At the r2SCAN level, bixbyite yttrium(III) oxide shows an electron Frohlich coupling of 1.93, an electron polaron binding of 145 meV, an electron polaron mass of 0.81 m_e, a hole Frohlich coupling of 5.88 and a mean longitudinal polar phonon of 73 meV.
At the r2SCAN level, Sc₄PSeS₂ (P2/m) (remark: metallic, and in good metals electrons carry most of the heat) shows a bulk over shear modulus of 1.59, a longitudinal sound speed of 6.75 km/s, a transverse sound speed of 3.95 km/s, a mean sound speed of 4.38 km/s, a Debye temperature of 491 K and a minimum lattice thermal conductivity of 1.2 W/(m K).
At the r2SCAN level, KLiSi2O5 (P21) (remark: signs depend on the cell's orientation) shows a second-harmonic coefficient (d22) of -0.22 pm/V, a second-harmonic coefficient (d16) of 0.18 pm/V, a second-harmonic coefficient (d23) of 0.10 pm/V and a second-harmonic coefficient (d14) of -0.08 pm/V.
According to r2SCAN, Cu₃MnSe₂S₂ (Cmm2) has a mean Bader basin volume (Cu) of 14.0 Å³, a mean Bader basin volume (Mn) of 10.3 Å³, a mean Bader basin volume (Se) of 30.5 Å³ and a mean Bader basin volume (S) of 26.7 Å³.
At the r2SCAN level, the (110) surface of Pd₈Cu (I4/mmm) (11.5 Å film) shows a surface energy of 1.7 J/m2.
According to PET-OMAD-S (machine-learned potential), Ba₂Ag₄InGe₃ (P-4m2) has a bulk modulus of 60 GPa.
At the r2SCAN + spin-orbit coupling level, holes in orthorhombic lithium indium sulfide shows a Seebeck coefficient at 300 K (doping 1e+18 per cm³) of 601 μV/K, a Seebeck coefficient at 300 K (doping 1e+19 per cm³) of 405 μV/K, a Seebeck coefficient at 300 K (doping 1e+20 per cm³) of 222 μV/K and a Seebeck coefficient at 300 K (doping 1e+21 per cm³) of 90 μV/K.
At the r2SCAN+rVV10 level, a-Ti₀.₆₃Ta₀.₂₄La₀.₁₃O₂.₀₆ (remark: a learned potential made the glass; this method failed its lab check; its conductivities tend to be low) shows a Allen-Feldman thermal conductivity at 300 K of 0.914 W/(m K) and a thermal diffusivity at 300 K of 0.367 mm²/s.
According to r2SCAN, zirconium oxide (ZrO₂) (Pca2₁) has a rms displacement at 298 K (Zr, a) of 0.054 Å, a rms displacement at 298 K (Zr, b) of 0.055 Å, a rms displacement at 298 K (Zr, c) of 0.056 Å, a rms displacement at 298 K (O, a) of 0.069 Å, a rms displacement at 298 K (O, b) of 0.070 Å and a rms displacement at 298 K (O, c) of 0.074 Å.
At the r2SCAN level, Bi₇ScTi₆O₂₄ (P1) shows a calculated band gap of 2.5 eV.
According to r2SCAN, lawsonite (CaAl₂Si₂O₇(OH)₂·H₂O) (Pnma) has an energy above hull of 0.0 meV/atom, a cohesive energy of 5.53 eV/atom and a density of 3.10 g/cm³. Experiment gives CaAl2(Si2O7)(OH)2(H2O) (lawsonite, Cmcm) a density of 3.09 g/cm³ (specific gravity).
According to N12, MnS2 (R-3m) has a net moment of 1.0 μB/atom.
At the r2SCAN level, ordered In₀.₂Ga₀.₈ (Fmmm) shows an electrons per atom (filled shells, In 5s) of 1.2, a band centre from the Fermi level (filled shells, In 5s) of -4.59 eV, an electrons per atom (filled shells, In 5p) of 1.7, a band centre from the Fermi level (filled shells, In 5p) of -4.13 eV, an electrons per atom (filled shells, Ga 4s) of 1.3 and a band centre from the Fermi level (filled shells, Ga 4s) of -5.19 eV.
According to r2SCAN with HSE06 band edges, the point defect O_Cl in cuprous aluminum chloride (CuAlCl₄) (P-42c) (in the growth that favours it most) has a formation energy with Fermi level at valence band top (charge +1) of 1.78 eV, a formation energy with Fermi level at valence band top (charge 0) of 2.20 eV and a formation energy with Fermi level at valence band top (charge -1) of 4.03 eV.
At the r2SCAN+U level, CaLaMnNbO₆ (Pc) shows a net moment of 0.0 μB/atom.
According to r2SCAN, Mo₃Mn₈Ir (P3m1) has a nearest neighbours (Mn–Mn) of 2.32 Å, a nearest neighbours (Mo–Mo) of 2.75 Å, a nearest neighbours (Mo–Mn) of 2.78 Å and a nearest neighbours (Mn–Ir) of 2.80 Å.
According to HSE06, As on N's site next to interstitial Be in wurtzite GaN (P63mc) (remark: the host may rearrange around As_N–Be_i(0)) has a transition level above valence band (+2/0) of 3.03 eV and a transition level below conduction band (+2/0) of 0.17 eV.
At the r2SCAN+U shifted to the HSE06 gap level, LiMn₂O₂(SO₄)₂ (P1) shows an onset of direct absorption at 10 per μm of 1.65 eV.
According to r2SCAN, Cu₄HfSe₄ (I-42m) has an electronic permittivity of 8.20, an ionic permittivity of 1.05, a refractive index of 2.86, a birefringence of 0.010, a reflectance below the gap of 0.233 and an electronic polarisability of 31.4 Å³ per formula unit.
At the r2SCAN+U level, the (131) surface of YWO₄ (Cmmm) (top layer O, then YWO₂) shows a moment within spheres of topmost atoms (W) of 0.36 μB.
At the r2SCAN level, LiAgMgCl₄ (Imma) shows a calculated band gap of 3.9 eV.
According to r2SCAN, Mg4Rh3Ag (I4/mmm) has a shear modulus of 57.7 GPa, a Young's modulus of 148 GPa, a Poisson ratio of 0.28, a density of 6.95 g/cm³, a hydrostatic bulk modulus of 112 GPa and a universal anisotropy index of 0.34.
At the r2SCAN+rVV10 level, CsBeUSe₃ (Cmcm) shows a largest spin moment within a sphere of 2.66 μB, a mean spin splitting in the top 1 eV of filled states of 0.001 eV and a mean spin splitting in the bottom 1 eV of empty states of 0.017 eV.
At the r2SCAN level, Ba₂PtH₆ (Cmce) (at 300 K) shows a cubic forces at classical thermal displacements percent of harmonic of 23 and a four phonon percent of heat carrying phonons scattering of 12.